Calculated properties

Q: What does HSE06 hybrid DFT give for V4GaSi (space group P4/mmm, no. 123)?
A: The conventional cell volume is 78.72 Å³, the number of formula units Z is 1 and the volume per atom is 13.12 Å³.

Q: What does vdW-DF3-opt2 give for CI2Se4 (space group Pna21) (remark: doubtful: it relaxed to a cell whose proportions differ from the given one's by over 8%)?
A: The volume of the conventional unit cell (28 atoms) is 823.6 Å³.

Task: estimate the r2SCAN meta-GGA result for Ca3Mn2Fe3O12 (space group P1).
Answer: volume of the unit cell 233.6 Å³ and number of formula units Z 1

Q: What does HSE06 hybrid DFT give for RbCu3Se2 (space group C2/m)?
A: The cell volume V is 510.0 Å³ and the number of atoms in the cell is 24.